LaLuO3(100) [Pnma] deposited on NaYS2(10-14) [R-3m], lattice match 2 / r2SCAN+rVV10 with HSE06 band edges / valence band discontinuity ΔEv (positive if higher in LaLuO3): -1.19 eV / conduction band discontinuity ΔEc (positive if higher in LaLuO3): 2.18 eV
Sr8InAl2 (#71) / DFT (r2SCAN) / product of resistivity and electron mean free path along the least favourable axis: 97.1 ×10⁻¹⁶ Ω m² / degree of spin polarization of the current: 13 %
Sc2Pd2Sn (#166) / DFT (r2SCAN) / magnitude of the Pd quadrupole coupling constant: 72.6 MHz / highest nuclear quadrupole resonance frequency of palladium: 21.8 MHz / Sn-site Vzz: -4.93 ×10²¹ V/m² / ηQ(Sn): 0.00
YFeCoP2 (#119) / DFT (r2SCAN) / plasma frequency ωp: 2.40 eV / Fermi velocity vF (rms): 2.70 ×10⁵ m/s / product of resistivity and mean free path: 25.4 ×10⁻¹⁶ Ω m² / minimum unscreened plasma frequency: 1.87 eV / max. plasma freq.: 3.21 eV / ρ × λ (best axis): 15.9 ×10⁻¹⁶ Ω m²
Mg2VN3 (#15) / rev-vdW-DF2 / electron effective mass m*: 1.01 m_0
ReMoB2 (P2/c), 2 + 2 superlattice / hybrid DFT (HSE06) / electronic DOS in a window of about ±0.4 eV centered on the Fermi energy: 0.403 states/eV per atom
Cu2BeSnS4 (#121) / r2SCAN shifted to the HSE06 gap / calculated offset of the absorption onset above the band gap: 0.01 eV / direct absorption onset at α = 10 μm⁻¹: 2.12 eV / absorption coefficient at 589 nm from direct transitions: 9.6 per μm / ideal solar cell efficiency η (thickness L = 0.5 μm, direct absorption): 32.4 %
La7Co4InGe12 (P4/m) / DFT (r2SCAN) / Co-site Vzz: 1.73 ×10²¹ V/m² / ηQ(Co): 0.67 / magnitude of the Co quadrupole coupling constant: 17.6 MHz / highest nuclear quadrupole resonance frequency of cobalt: 3.59 MHz / In-site Vzz: -10.5 ×10²¹ V/m² / ηQ(In): 0.00